Calculated properties

compound; symmetry; method; ΔE_hull [meV per atom]; cohesive energy E_c [eV atom⁻¹]; mass density [g/cm3]; heat of formation with spin-orbit effects included [eV atom⁻¹]
hexagonal GdK3Te2O9; P63/mmc; DFT-r2SCAN; 0.0; 4.39; 4.91; -1.935